First-principles data

With PBEsol, we obtain for tetragonal TaGa3 (I4/mmm) a cell volume (8 atoms) of 123.1 Å³. With r2SCAN+rVV10, we obtain for trigonal In36IrTe18Se17 (P3m1) a unit cell volume (72 atoms) of 2269 Å³. With PBE, we obtain for rhombohedral ZrTi4N5 (R-3m) a unit cell volume (hexagonal axes) of 303.1 Å³ and a number of atoms in the cell of 30. With r2SCAN, we obtain for KW4O8 (I4/m) a unit cell volume (26 atoms) of 293.5 Å³. With r2SCAN, we obtain for rhombohedral ZrSi4C5 (R3m) a volume of the conventional unit cell (hexagonal axes) of 344.4 Å³ and a number of formula units Z of 3. Calculations on tetragonal AuAlS2 (P42/m) with PBEsol yield a volume of the conventional unit cell (8 atoms) of 200.5 Å³ and a volume per atom of 25.06 Å³. Calculations on 2H-SnS2 (P-3m1) with r2SCAN yield a conventional cell volume (Z = 1) of 73.32 Å³ and a volume per atom of 24.44 Å³. Calculations on monoclinic Pb2CdSn3S6 (C2/m) with PBEsol yield a unit cell volume of 575.4 Å³ and a number of formula units Z of 2. Calculations on trigonal HfTiVN3 (P3m1) with PET-OMat-S (machine-learned potential) yield a unit-cell volume of 60.74 Å³, a number of atoms in the cell of 6 and a volume per atom of 10.12 Å³. With r2SCAN, we obtain for rhombohedral gallium sesquioxide (R3m) a unit-cell volume (hexagonal axes, 15 atoms) of 152.8 Å³. Calculations on tetragonal CoPd2Pt (P4mm) with r2SCAN yield a unit cell volume of 56.52 Å³ and a number of atoms in the cell of 4. Calculations on stannite Cu2HgSiTe4 (I-42m) with PET-OMAD-S (machine-learned potential) yield a conventional cell volume of 440.3 Å³ and a number of atoms in the cell of 16.